DFT results

| Compound | Space group | Case | Theory | Result |
|---|---|---|---|---|
| ordered AlP0.5As0.5 | P3m1, trigonal | - | PET-OMAD-S (machine-learned potential) | bulk modulus 74 GPa |
| barium carbide Ba3C | P-31m, trigonal | neutral Ba monovacancy, supercell of 24 atoms | GGA-PBE | density of states within about 0.4 eV of the Fermi level 0.895 states/eV per atom |